Calculations on tetragonal AuLaAsO (#129) with r2SCAN meta-GGA yield a ħω_p (intraband, unscreened) of 2.75 eV, a smallest eigenvalue of the unscreened plasma frequency tensor of 1.78 eV, a lowest bulk plasmon energy of 1.49 eV, an above-plasmon transparency window width of 0.91 eV, a solar absorptance αs (opaque) of 62 % and a daylight transmission at 10 nm thickness of 71 %.
Calculations on rhombohedral MoGaZn2O5 (#160) (start: HSE06) with spin-polarised G₀W₀@HSE06 yield an onset of empty d states above EC in HSE06-based G0W0 of 1.98 eV.
Calculations on a diiron boride (001) [I4/mcm]/YNi2(100) [Fd-3m] stack with r²SCAN+rVV10 yield a work of separation W_sep of 4.34 J m-2, a minimum interfacial distance of 1.97 angstrom and a Φ(Fe2B) − Φ(YNi2) of 1.43 eV.
With r2SCAN meta-GGA, we obtain for rhombohedral Hf5Sc3As8 (#166) a plasma frequency ωp of 4.74 eV, an rms Fermi velocity ⟨v_F²⟩^(1/2) of 6.58 ×10⁵ m/s, a ρλ of 15.3 ×10⁻¹⁶ Ω m², a smallest intraband plasma frequency of 4.57 eV, a Drude plasma energy (maximum over directions) of 4.82 eV and a ρλ product along the best axis of 14.9 ×10⁻¹⁶ Ω m².
With r2SCAN meta-GGA, we obtain for monoclinic AlGaBaO4 (#5) (remark: signs depend on the cell's orientation) a r32 (electronic contribution) of -0.51 pm/V, a r43 (electronic contribution) of -0.50 pm/V, a r61 (electronic contribution) of 0.19 pm/V, a r22 (electronic contribution) of 0.23 pm/V, a r52 (electronic contribution) of 0.16 pm/V and a r41 (electronic contribution) of 0.15 pm/V.
With evGW@r²SCAN, we obtain for trigonal AlScN2 (#156) (-2.25% axial strain in the [11-20] direction) a calculated energy gap of 4.84 eV.
Calculations on orthorhombic Cu2Ir2La3Ge4 (#71) with r2SCAN meta-GGA yield a ħω_p (intraband, unscreened) of 3.19 eV, a smallest eigenvalue of the unscreened plasma frequency tensor of 2.99 eV, a lowest bulk plasmon energy of 14.48 eV, a solar absorptance αs (opaque) of 51 %, a daylight transmission at 10 nm thickness of 29 % and a width of the hyperbolic region of 0.00 eV.
With r²SCAN+U, we obtain for Sc2HfVO6 (R3) an effective mass of electrons of 5.70 mₑ.
With r²SCAN+rVV10, we obtain for BaAl2S4 (P4/nbm) (at 600 K) an ω at 50% κph accumulation (100 nm grains) of 132 cm⁻¹ and an ω at 90% κph accumulation (100 nm grains) of 272 cm⁻¹.
With r2SCAN meta-GGA, we obtain for tetragonal Ti2La3N6 (#139) an elastic stiffness C11 of 268 GPa, an elastic stiffness C12 of 129 GPa, an elastic stiffness C13 of 98.5 GPa, an elastic stiffness C33 of 280 GPa, an elastic stiffness C44 of 75.0 GPa and an elastic stiffness C66 of 77.4 GPa.
Calculations on P6/mmm YSi2(10-10) on Pnma PrScO3(101) with r²SCAN+rVV10 yield a minimum interfacial distance of 1.69 angstrom and an interface dipole (ID) of 2.86 eV.
With r2SCAN meta-GGA, we obtain for the tetragonal W2V2TaSi10(1 0 5) surface (#139) a specific surface energy of 2.30 J m-2.